DFT results

Compound; Symmetry; Method; Result
UIrGe; Pnma; r²SCAN; B_0 155 GPa
ScMg5; P4/mmm; r²SCAN; "EFG tensor eigenvalue V_zz for Sc 2.01 ×10²¹ V/m²; η_Q(Sc) 0.00; Sc NQCC (absolute value) 10.7 MHz; maximum scandium nuclear quadrupole resonance (NQR) frequency 2.29 MHz"
PmP3O9; Cc; r²SCAN; "NN P–O separation 1.48 Å; NN Pm–O separation 2.32 Å"
In6GaBi2; C2/m; r²SCAN+rVV10; "real dielectric function ε_1(633 nm) -32; imaginary part of the relative permittivity at 633 nm 25"
NaLiNpS3; P2_1/m; r²SCAN; average volume per atom 21.9 A^3/atom
Ba4Mg(CN2)4F2; P2_1/c; HSE; "high-frequency dielectric constant ε_∞ 3.34; refraction index 1.83; n_max − n_min 0.073; sub-bandgap reflectance 0.085; electronic polarisability 29.9 Å³ per formula unit"
Y2Pd4InSi3; P-4m2; r²SCAN; "reflectance at 450 nm 43 %; reflectance at 550 nm 48 %; reflectance at 633 nm 58 %; reflectance at 650 nm 57 %"
BaPr2PtO5; P4/mbm; r²SCAN; "electron effective mass in the ab plane 0.67 mₑ; conduction-band effective mass along c 0.87 mₑ"